{"compound": "intermetallic Ca2La3Mg3", "space_group": "Immm", "method": "r²SCAN", "energy above the hull (EAH) [meV/atom]": 48, "E_coh [eV per atom]": 2.68, "Fermi-level density of states [per eV per atom]": 0.98, "bare Sommerfeld coefficient [mJ/(mol K²)]": 18.48, "density [g/cm³]": 3.46}
{"compound": "intermetallic HfZr2", "space_group": "P6/mmm", "method": "r²SCAN", "energy above the hull (EAH) [meV/atom]": 0.0, "E_coh [eV per atom]": 5.94, "Fermi-level density of states [per eV per atom]": 0.67, "bare Sommerfeld coefficient [mJ/(mol K²)]": 4.74, "density [g/cm³]": 8.82, "formation energy per atom including spin-orbit coupling [eV per atom]": -0.032}
{"compound": "barium lanthanum aluminum oxide (BaLaAlO4)", "space_group": "P2_12_12_1", "method": "r²SCAN", "S_vib(50 K) [J/(mol K)]": 14.0, "S_vib(100 K) [J/(mol K)]": 49.0, "S_vib(200 K) [J/(mol K)]": 114.1, "S_vib(298 K) [J/(mol K)]": 165.2, "S_vib(600 K) [J/(mol K)]": 271.6, "S_vib(1000 K) [J/(mol K)]": 357.0}
{"compound": "rhombohedral BaTiO3", "space_group": "R3m", "observed": "BaTiO3 (P4mm): heat capacity 102.5 J/(mol K) (298 K), standard entropy 107.9 J/(mol K) (298 K); BaTiO3 (tetragonal, P4mm): linear thermal expansion coefficient 15.7 10⁻⁶/K (single crystal, in the basal plane, 293 K)", "method": "GGA-PBEsol", "lowest q = 0 optical phonon frequency ν_opt (minus sign if imaginary) [1/cm]": 163.3, "basal-plane linear expansion coefficient α_⊥ at 300 K [ppm/°C]": 7.539, "heat capacity C_p at 300 K [J/(mol K)]": 101.95, "S_298.15 [J/(mol K)]": 107.50}